CaMg2Sb2 (P-3m1, no. 164)
functional: PBEsol, with the gap widened to HSE06's
high-frequency dielectric constant with the band gap corrected to the HSE06 value: 9.7
static dielectric constant with the band gap corrected to the HSE06 value: 16.9

ordered Sr0.75Ca0.25S (Cmmm, no. 65)
functional: PBEsol, with the gap widened to HSE06's
high-frequency dielectric constant with the band gap corrected to the HSE06 value: 4.3
static dielectric constant with the band gap corrected to the HSE06 value: 12.2